When Rb₂NaCoF₆ (rubidium sodium cobalt fluoride) (Immm, No. 71) is calculated with r²SCAN+U, the magnetic moment per atom is 0.0 μB/atom.

We ran DFT-r2SCAN on the Ba-Ir-Ga compound Ba₃Ir₄Ga₄ (I-43m, No. 217) and found that its λ_dip (reflectance) is 470 nm and its dip reflectivity R_dip is 29 %.

We ran DFT-r2SCAN on Ag₅In₂O₆ (silver indium oxide) (P-31m, No. 162) and found that its volume per atom is 14 Å³/atom.

When Mo0.25W0.75Te2 on MoSi2N4 is calculated with r²SCAN+rVV10 with HSE06 band edges (remark: this method failed a lab check: barrier for holes), the barrier height for holes going from MoSi₂N₄ to Mo₀.₂₅W₀.₇₅Te₂ is -1.22 eV.

We ran DFT-r2SCAN on SrCuP2O7 (P21/c) and found that its rigidity modulus is 39.5 GPa, its elastic modulus (E) is 101 GPa, its ν is 0.27, its crystallographic density Dx is 3.95 g/cm^3, its bulk modulus (K) is 71.5 GPa and its universal anisotropy index (5G_V/GR + KV/KR − 6) is 0.76.

We ran r²SCAN+rVV10 on NaK₅O₂Cl₂ (Amm2, No. 38) and found that its average Bader charge of K is 0.80 e, its average Bader charge of Na is 0.83 e, its average Bader charge of O is -1.54 e and its average Bader charge of Cl is -0.87 e.

We ran r²SCAN + SOC on electrons in BaTeF₆ (Fdd2, No. 43) (remark: The electrons are so heavy that they may hop rather than move in bands, which the calculation assumes) and found that its Seebeck coefficient at 900 K and a carrier concentration of 1e+18 cm⁻³ is -751 μV K⁻¹, its Seebeck coefficient at 900 K and a carrier concentration of 1e+19 cm⁻³ is -553 μV K⁻¹, its Seebeck coefficient at 900 K and a carrier concentration of 1e+20 cm⁻³ is -354 μV K⁻¹ and its Seebeck coefficient at 900 K and a carrier concentration of 1e+21 cm⁻³ is -154 μV K⁻¹.

When Ti₂NbN (titanium niobium nitride) (R-3m, No. 166) is calculated with DFT-r2SCAN, the Ti 3d partial density of states at the Fermi level per eV per Ti atom is 0.84, the Nb 4d partial density of states at the Fermi level per eV per Nb atom is 0.95 and the N 2p partial density of states at the Fermi level per eV per N atom is 0.053.

We ran DFT-PBEsol on the Cd-In compound Cd₃In (Pm-3m, No. 221) (+2.4% equibiaxial strain in (001), other strain components zero) and found that its calculated energy band gap is 0.0 eV.

We ran DFT-r2SCAN on MgZn2Se3 (Cc) and found that its static εr is 8.

When CrFeB (chromium iron boride) (Pnma, No. 62) is calculated with DFT-r2SCAN, the average Bader charge of Cr is 0.85 e, the average Bader charge of Fe is 0.09 e and the average Bader charge of B is -0.94 e.

When KRhF₆ (potassium rhodium fluoride) (R-3m, No. 166) is calculated with DFT-r2SCAN, the conduction-band effective mass is 22.00 m_e.

When Ni₃B (nickel boride) (Pnma, No. 62) is calculated with DFT-r2SCAN, the CIELAB lightness is 82, the CIELAB a* is -1, the b* is 9 and the chroma (C*ab) is 9.

We ran DFT-r2SCAN on Sc₃TlB (scandium thallium boride) (Pm-3m, No. 221) and found that its principal EFG component Vzz at the Sc site is -10.4 ×10²¹ V/m², its electric field gradient asymmetry η at the scandium nucleus is 0.00, its size of the Sc NMR quadrupolar coupling CQ is 55.3 MHz, its position of the highest-frequency peak in the scandium NQR spectrum is 11.9 MHz, its principal EFG component Vzz at the Tl site is 0.00 ×10²¹ V/m² and its principal EFG component Vzz at the B site is 0.00 ×10²¹ V/m².

We ran r²SCANh on Ga₅In₃P₂As₆ (R3m, No. 160) (shear strain of +3.6% between the [1-100] and [0001] directions) and found that its calculated energy band gap is 0.8 eV.

When substitutional Bi on the Si site at the type-B NiSi₂/Si(111) interface (areal density 1.95 × 10¹⁴ cm⁻²) is calculated with DFT-HSE06 (remark: a nearly equal site gives another shift; an idealized interface; the same calculation in r2SCAN failed its lab check), the ΦBn is 0.46 eV and the barrier height for hole injection from the contact is 0.69 eV.